## orthorhombic Rb3U2O5F2 (No. 63)
r²SCAN+U results
electron effective mass along [010]: 5.3 m_0
effective mass of electrons along the crystallographic c axis: 8.3 m_0
me* along a: 9.8 m_0

## tetragonal MgHfIrPt (No. 119)
r2SCAN meta-GGA results
EFG Vzz (Mg): -0.07 ×10²¹ V/m²
asymmetry parameter of the electric field gradient at Mg: 0.00
absolute value of the nuclear quadrupole coupling constant of magnesium: 0.344 MHz
highest Mg NQR frequency: 0.103 MHz
asymmetry parameter of the electric field gradient at Hf: 0.00

## monoclinic Ti4C3 (No. 12)
r2SCAN meta-GGA results
remark: metallic, and in good metals electrons carry most of the heat
κel at 300 K from the Wiedemann–Franz relation: 25 W m⁻¹ K⁻¹
B/G: 1.52
vl: 9.02 km/s
shear sound velocity: 5.34 km/s
Debye velocity: 5.92 km/s
ΘD: 780 K
minimum lattice thermal conductivity κ_min: 2.1 W m⁻¹ K⁻¹

## BaAgBiTe3 (P21/m)
r²SCAN+rVV10 results
ΔE(VB1–VB2): 0.29 eV

## TaV2C3 (P-3m1)
r2SCAN meta-GGA results
mean atomic volume: 10 Å^3/atom

## orthorhombic BaSrGaGe (No. 38)
r²SCAN+D3(BJ)-ATM+SOC results
mean atomic volume: 32 Å^3/atom

## hexagonal Co2Ta9S6 (No. 189)
r2SCAN meta-GGA results
remark: The state that began with all its spins parallel has lost its moments, and lies 16 meV per spin above this order in r2SCAN, which is far less than parallel spins do in the model. So its spins don't follow the model, and none of these values can be relied on
MFA critical temperature Tc: 219 K
bandwidth of the spin-wave dispersion: 154 meV

## triclinic C15H12AgN3O3S (No. 2)
r²SCAN+rVV10 results
energy above the convex hull: 347 meV/atom
cohesive energy: 4.98 eV per atom
calculated density: 1.99 g/cm^3